Calculations on Sr3BiMn2Ti2O12 (C2/m) with r²SCAN+U yield a separation of the two highest valence bands in the VBM spin channel of 0.92 eV.
With r²SCAN+U, we obtain for FeP4O12 (P21) a separation of the two highest valence bands in the VBM spin channel of 0.00 eV.